Task: estimate the r2SCAN with HSE06 band edges result for a vanadium atom occupying a titanium lattice site in TiSn2O4 in P42/mbc (in the growth environment that most promotes this defect).
Answer: E_form (E_F at midgap) 0.10 eV

Q: What does r2SCAN with HSE06 band edges give for a scandium-site vacancy (V_Sc) in Sc2SeS2 in Immm (in the growth environment that most promotes this defect) (remark: further charges may be stable)?
A: The E_form (E_F at midgap) is 2.15 eV.

Task: estimate the r2SCAN with HSE06 band edges result for antisite magnesium on the zinc sublattice (Mg_Zn) in ordered Mg0.2Zn0.8S in P3m1 (1b site (1/3, 2/3, 0.1), under the growth conditions most favorable for the defect).
Answer: E_form (E_F at midgap) 0.01 eV

Q: What does r2SCAN+rVV10 with HSE06 band edges give for a sulfur atom occupying a selenium lattice site (S_Se) in GeAsSe in C2/m (in the growth environment that most promotes this defect)?
A: The E_form (E_F at midgap) is 0.10 eV.